Computed values

Q: What does DFT (r2SCAN) give for Ba3CaAl8 (R3m)?
A: The interband part of Im ε(ω) at a photon energy of 3 eV is 13 and the interband part of Im ε(ω) at a photon energy of 5 eV is 4.8.

Task: estimate the RPBE result for a (112)-oriented HfCuGe2 surface (P4/nmm).
Answer: O adsorption energy (RPBE) -0.66 eV, adsorption energy of CO calculated with the RPBE functional -1.07 eV and RPBE adsorption energy difference ΔE_O − ΔE_CO 0.41 eV

Q: What does r2SCAN+rVV10 give for Ba12RhAu5 (C2/m)?
A: The rhodium electric field gradient (V_zz) is -0.45 ×10²¹ V/m² and the EFG asymmetry parameter η at the Rh site is 0.04.

Q: What does DFT (r2SCAN) give for Zr2Cu2Zn (P4/mbm)?
A: The optical absorption per unit volume of a small spherical particle in water between 400 and 700 nm is 15 μm²/μm³ and the optical absorption per unit volume of a small spherical particle in water between 700 and 1350 nm is 5.0 μm²/μm³.

Task: estimate the optB88-vdW result for a neutral missing selenium atom (V_Se) (2-fold site) in Al2Se3 (I4_1md) (Al-rich limit, 30-atom supercell) (remark: doubtful: it includes the strain energy of another functional's geometry).
Answer: energy of formation 1.58 eV

Q: What does DFT (r2SCAN) give for RbCoH3 (P6_3/mmc)?
A: The wavelength of the dip in R(λ) is 480 nm and the minimum reflectance of the dip is 7 %.

Q: What does DFT (r2SCAN) give for La4Ni2Cu5 (P2/m)?
A: The ω_p is 3.28 eV, the rms Fermi velocity ⟨v_F²⟩^(1/2) is 3.59 ×10⁵ m/s, the figure of merit ρ_0λ is 17.4 ×10⁻¹⁶ Ω m², the minimum plasma frequency is 2.98 eV, the ω_p,max is 3.47 eV and the ρ × λ (best axis) is 15.9 ×10⁻¹⁶ Ω m².

Task: estimate the DFT (r2SCAN) result for MgZr5Ru6 (Immm).
Answer: ω_p 4.61 eV, rms Fermi velocity ⟨v_F²⟩^(1/2) 6.54 ×10⁵ m/s, figure of merit ρ_0λ 16.0 ×10⁻¹⁶ Ω m², minimum plasma frequency 4.22 eV, ω_p,max 5.04 eV and ρ × λ (best axis) 13.1 ×10⁻¹⁶ Ω m²

Task: estimate the rSCAN result for A15 Mo3Si (Pm-3n) (-4.5% uniaxial strain along [001], other dimensions held) (remark: doubtful).
Answer: near-Fermi-level density of states (DOS, window half-width ≈ 0.2 eV) 0.459 states/eV per atom

Task: estimate the r2SCAN+rVV10 result for Rb3Y2NpSe6 (C2/m).
Answer: DOS effective mass m_d* of the conduction band 1.4 m0, effective conduction band density of states (300 K) 4.3e+19 cm⁻³, energy separation to the next conduction band of the same spin 0.19 eV, effective mass of holes 7.3 m0, hole density-of-states effective mass 5.8 m0 and valence-band effective DOS at 300 K 3.5e+20 cm⁻³

Q: What does DFT (r2SCAN) give for CaLaPt2Zn4 (Amm2)?
A: The interband part of Im ε(ω) at a photon energy of 3 eV is 10 and the interband part of Im ε(ω) at a photon energy of 5 eV is 5.1.

Q: What does r2SCAN+rVV10 give for melt-quenched amorphous Ta0.44Si0.31Hf0.25O2.22 (remark: a learned potential made the glass)?
A: The Cahill-Pohl minimum thermal conductivity at 300 K is 0.78 W m⁻¹ K⁻¹, the high-temperature k_min from the Cahill model is 0.84 W m⁻¹ K⁻¹, the longitudinal sound speed c_L is 4.13 km/s and the shear wave speed is 2.31 km/s.

Q: What does DFT (r2SCAN) give for Rb3Sr2RhO6 (C2/m)?
A: The μ_Rh is 0.97 μ_B.

Q: What does HSE06 + SOC give for K5AuAs2 (P6_3/mmc)?
A: The σ/τ at zero doping and T = 600 K is 0.00065 ×10¹⁸ per Ω m s and the σ/τ at zero doping and T = 900 K is 0.029 ×10¹⁸ per Ω m s.

Task: estimate the r2SCAN+U+rVV10 result for Rb2FeCl4 (I4/mmm).
Answer: mean atomic volume 28.2 Å³ per atom

Q: What does DFT (r2SCAN) give for Zr2Ag (Cmcm)?
A: The heat of formation is -0.02 eV per atom.